Computed values

Crystal & Space group & Functional & Result \\
\hline
MgMnTiO4 & P4322 & r²SCAN+U & volume of the unit cell (Z = 4) 315.8 Å³ \\
cubic VW₂Cr & Fm-3m, no. 225 & r2SCAN & volume of the unit cell (16 atoms) 224.2 Å³ \\
Ge & - & MACE-MPA-0 (machine-learned potential) & volume of the unit cell 187.1 Å³; number of atoms in the cell 8 \\
rhombohedral CaMgAsCl & R-3m, no. 166 & rVV10 & volume of the unit cell (hexagonal axes) 593.4 Å³; number of atoms in the cell 24 \\
K2Zr(BO3)2 & R-3m & r²SCAN+rVV10 & volume of the unit cell (hexagonal axes, Z = 3) 416.1 Å³ \\
tetragonal Li₅InF₈ & I-4m2, no. 119 & vdW-DF2 & volume of the unit cell 290.9 Å³; number of atoms in the cell 28; volume per atom 10.39 Å³ \\
tetragonal LaPd₄In₈ & I4/mmm, no. 139 & r2SCAN & volume of the unit cell 538.2 Å³; number of formula units Z 2; volume per atom 20.70 Å³ \\
monoclinic Zr₂₈Ti₈CoIn₈Pb₈C₂₀Bi₃ & Cm, no. 8 & r2SCAN & volume of the unit cell 2762 Å³; number of formula units Z 2; volume per atom 18.17 Å³ \\
cubic Ta₄Mn₂N & Fd-3m, no. 227 & r2SCAN & volume of the unit cell (Z = 16) 1590 Å³ \\
monoclinic Cu₄MgSn & C2/m, no. 12 & PET-MAD-S 1.6 (machine-learned potential) & volume of the unit cell 172.5 Å³; number of formula units Z 2 \\
orthorhombic RbBaTaS₄ & Pnma, no. 62 & r2SCAN & volume of the unit cell (Z = 4) 840.3 Å³ \\
rhombohedral Sb₂STe₂ & R3m, no. 160 & SevenNet-0+D3(BJ) (machine-learned potential) & volume of the unit cell (hexagonal axes, 15 atoms) 432.8 Å³ \\
TiTa2Mo & P4/mmm & r2SCAN & volume of the unit cell 68.56 Å³; number of atoms in the cell 4; volume per atom 17.14 Å³ \\
hexagonal Zr₂PdPtGa₂ & P-6m2, no. 187 & r2SCAN & volume of the unit cell 102.9 Å³; number of atoms in the cell 6; volume per atom 17.15 Å³ \\
tetragonal Mn₁₄VCo & P4/mmm, no. 123 & r2SCAN & volume of the unit cell (16 atoms) 169.6 Å³ \\
hexagonal Sc₆VTe₂ & P-62m, no. 189 & r2SCAN & volume of the unit cell 206.3 Å³; number of atoms in the cell 9 \\